formula, space group, system, functional, average lattice thermal conductivity at 300 K from the Boltzmann transport equation (PBEsol) [W m-1 K-1], smallest principal value of the PBEsol BTE lattice thermal conductivity tensor at 300 K [W m-1 K-1], ratio of highest to lowest directional lattice thermal conductivity at 300 K from the Boltzmann transport equation with PBEsol, "phonon ⟨Γ/ω⟩ at 300 K (PBEsol, BTE) [%]", "coherence fraction κ_C/κ_L at 300 K (PBEsol, BTE) [%]"
AgBeAuSiTe4, I-4, temperature: 300, Boltzmann equation in PBEsol, 1.07, 0.81, 1.48, 3.56, 7.71